[DFT-PBEsol] BaSeP2O8 (space group C2/m, No. 12): unit cell volume = 331.0 Å³, number of formula units Z = 2, volume per atom = 13.79 Å³
[DFT-PBEsol] Al3BN4 (space group Imm2): unit cell volume (16 atoms) = 150.9 Å³, volume per atom = 9.429 Å³
[PET-OMAD-S+D3(BJ) (machine-learned potential)] C5FeO5 (space group C2/c, No. 15): cell volume (44 atoms) = 679.0 Å³
[hybrid DFT (HSE06)] CsNa2TaSe3O (space group Cm, No. 8): conventional cell volume (Z = 2) = 478.2 Å³